Simulation summary

NaAgF2 in C2/m by HSE → volume of the unit cell 128.7 Å³, number of formula units Z 2
MgCd3Te4 in P-43m by GGA-PBEsol → volume of the unit cell 272.0 Å³, number of formula units Z 1
AlAu₂Cu₅ in I4/mmm, no. 139 by r²SCAN+SOC → volume of the unit cell 212.6 Å³, number of formula units Z 2, volume per atom 13.29 Å³
Hg3SbI3 in Pm by HSE → volume of the unit cell (Z = 1) 294.4 Å³, volume per atom 42.06 Å³
WAlO4 in P21/c by GGA-PBEsol → volume of the unit cell 121.3 Å³, number of atoms in the cell 12
HfSnSe4 in P-4m2 by MACE-MPA-0 (machine-learned potential) → volume of the unit cell 153.9 Å³, number of formula units Z 1, volume per atom 25.66 Å³
TaSiC2 in P3m1 by GGA-PBE → volume of the unit cell (Z = 1) 49.89 Å³
InAgLi₂ in F-43m, no. 216 by GGA-PBEsol → volume of the unit cell 272.1 Å³, number of formula units Z 4
CmPd₂ in Fd-3m, no. 227 by GGA-PBEsol (remark: not the ground state) → volume of the unit cell (24 atoms) 440.6 Å³
Zn₂HgCdTe₄ in Pm, no. 6 by Stillinger-Weber (force field) → volume of the unit cell 247.6 Å³, number of formula units Z 1, volume per atom 30.95 Å³
Co₅MoNb₆ in Immm, no. 71 by r²SCAN → volume of the unit cell (24 atoms) 359.7 Å³
AlTe (aluminum monotelluride) in R-3m, no. 166 by LDA → volume of the unit cell (hexagonal axes, Z = 6) 355.5 Å³
AlMoTi₄ in P4/mmm, no. 123 by r²SCAN+rVV10 → volume of the unit cell 97.82 Å³, number of atoms in the cell 6, volume per atom 16.30 Å³
Ga₂Au₂Cu in Cmc2₁, no. 36 by r²SCAN → volume of the unit cell (Z = 4) 321.2 Å³
TiGeMoO₆ in P-42₁m, no. 113 by r²SCAN+U → volume of the unit cell 187.7 Å³, number of formula units Z 2, volume per atom 10.43 Å³
NiCo₂Fe₂Ti in P4/nmm, no. 129 by r²SCAN → volume of the unit cell 145.2 Å³, number of atoms in the cell 12